DFT results

Compound & Space group & Method & Result \\
\hline
Ru3 Tc1 & P63/mmc & DFT-r2SCAN & theoretical density 12.21 g/cm^3; energy above the convex hull of competing phases -20 meV/atom; crystal binding energy relative to isolated atoms 6.36 eV atom⁻¹; density of states at the Fermi level 0.73 per eV per atom \\
Li4 O9 Ta4 & P-31m & DFT-r2SCAN & theoretical density 8.76 g/cm^3; energy above the convex hull of competing phases 45 meV/atom; crystal binding energy relative to isolated atoms 6.37 eV atom⁻¹ \\